Simulation summary

ordered Sn₀.₇₅Ge₀.₂₅O₂ (space group Pmmm) was studied in PBEsol, where its conventional cell volume equals 142.5 Å³ and its number of atoms in the cell equals 12. VCuAu (space group P4/nmm) was studied in r2SCAN, where its unit cell volume (Z = 2) equals 85.80 Å³. Within r2SCAN, NaDyO₂ (space group C2/c) is found to have a cell volume (Z = 8) of 433.3 Å³. Within r2SCAN, VRhPdCu (space group P4mm) is found to have a volume of the conventional unit cell (4 atoms) of 53.96 Å³ and a volume per atom of 13.49 Å³.